We ran PBEsol+D3(BJ) on CuGa3Sb2Se2 (P-4m2, #115) and found that its volume of the unit cell is 194.3 Å³ and its number of atoms in the cell is 8.
When 4H-Ge (P63/mmc, #194) is calculated with PET-OMat-S (machine-learned potential), the unit cell volume (8 atoms) is 191.8 Å³.
We ran DFT-PBEsol on AuGaSe2 (R-3m) and found that its unit cell volume (hexagonal axes, Z = 3) is 279.8 Å³ and its volume per atom is 23.32 Å³.
When CrTiF6 (I4/mmm, #139) is calculated with r²SCAN+U, the unit cell volume is 248.3 Å³, the number of atoms in the cell is 16 and the volume per atom is 15.52 Å³.
When Hg3Li (P63/mmc, #194) is calculated with PET-OMAD-S (machine-learned potential), the unit cell volume is 160.0 Å³ and the number of formula units Z is 2.
When KGa2F7 (I4/mmm, #139) is calculated with DFT-r2SCAN, the unit cell volume is 227.0 Å³ and the number of formula units Z is 2.
We ran DFT-r2SCAN on BaCaCu2Zn2 (P-3m1) and found that its unit cell volume is 138.6 Å³ and its number of atoms in the cell is 6.
When ordered Sn0.5Ge0.5O2 (F222, #22) is calculated with DFT-PBEsol, the unit cell volume is 292.2 Å³ and the number of atoms in the cell is 24.
We ran DFT-r2SCAN on Li3SbSe2Te2 (Cmm2) and found that its unit cell volume (16 atoms) is 560.0 Å³.
When H4ScNF4 (I4/mcm) is calculated with DFT (LDA), the volume of the unit cell (40 atoms) is 373.0 Å³.
We ran r²SCAN+D3(BJ)-ATM on Si4C (I41/amd, #141) and found that its unit-cell volume (20 atoms) is 312.2 Å³.
When ordered Ga0.75Al0.25As0.75Sb0.25 (R3m, #160) is calculated with PET-MAD-S 1.6 (machine-learned potential), the volume of the unit cell (hexagonal axes, 24 atoms) is 583.7 Å³ and the volume per atom is 24.32 Å³.
We ran DFT (LDA) on AgCdGaSe3 (Cm, #8) and found that its volume of the unit cell (12 atoms) is 300.9 Å³.
When Zr2Co2Si (Cmmm, #65) is calculated with DFT-r2SCAN, the cell volume V (Z = 2) is 160.0 Å³.
When GaBBi2 (P3m1, #156) is calculated with PET-MAD-S 1.6 (machine-learned potential), the conventional cell volume (4 atoms) is 104.9 Å³.
When body-centered tetragonal Sn (I4/mmm, #139) is calculated with DFT-PBE, the volume of the unit cell is 55.45 Å³ and the number of atoms in the cell is 2.
We ran r²SCAN+U on Mg3Nb2O8 (C2/c, #15) and found that its unit-cell volume is 574.6 Å³ and its number of atoms in the cell is 52.
When PtNiCuAl2 (P3m1, #156) is calculated with DFT-PBEsol, the unit cell volume is 71.42 Å³ and the number of atoms in the cell is 5.
When Cr4AlGa (Cmmm) is calculated with DFT-r2SCAN, the volume of the unit cell is 146.9 Å³ and the number of formula units Z is 2.
When BiSb3S6 (Pm, #6) is calculated with DFT (LDA), the unit cell volume is 232.6 Å³, the number of formula units Z is 1 and the volume per atom is 23.26 Å³.
When Sr2IrO4 (I4/mmm, #139) is calculated with PET-OMat-S (machine-learned potential), the cell volume is 199.4 Å³, the number of atoms in the cell is 14 and the volume per atom is 14.24 Å³.
We ran PET-OMat-S (machine-learned potential) on Ag2B3 (P63/mmc, #194) and found that its unit cell volume (10 atoms) is 118.3 Å³.
We ran r²SCAN+rVV10 on Cs3Tl2Br7 (I4/mmm, #139) and found that its unit cell volume is 952.3 Å³ and its number of formula units Z is 2.
When SrSeO3 (P21/m, #11) is calculated with r²SCAN+rVV10, the cell volume is 149.8 Å³ and the number of formula units Z is 2.
We ran r²SCAN+SOC on Sc2AuTl (P4/mmm, #123) and found that its cell volume (Z = 1) is 84.16 Å³ and its volume per atom is 21.04 Å³.
When ZnCd3O4 (Pm-3m, #221) is calculated with DFT-PBEsol, the unit cell volume is 97.67 Å³ and the number of formula units Z is 1.
When CaIrO3-type NaMgF3 is calculated with DFT-r2SCAN, the cell volume is 218.0 Å³, the number of atoms in the cell is 20 and the volume per atom is 10.90 Å³.
When Sr2PtH4 (I4/mmm, #139) is calculated with vdW-DF-cx, the unit-cell volume is 200.0 Å³ and the number of atoms in the cell is 14.
We ran DFT-r2SCAN on Ba2NiTeO6 (R-3m, #166) and found that its unit cell volume (hexagonal axes) is 837.0 Å³ and its number of formula units Z is 6.
We ran DFT-r2SCAN on CaPt (P63/mmc) and found that its volume of the conventional unit cell (Z = 2) is 96.28 Å³ and its volume per atom is 24.07 Å³.
We ran DFT-r2SCAN on BiLuO3 (R3c, #161) and found that its unit cell volume (hexagonal axes) is 457.4 Å³ and its number of formula units Z is 6.
When Th3Ni3Ge4 (I-43d, #220) is calculated with DFT-r2SCAN, the unit-cell volume (40 atoms) is 792.0 Å³.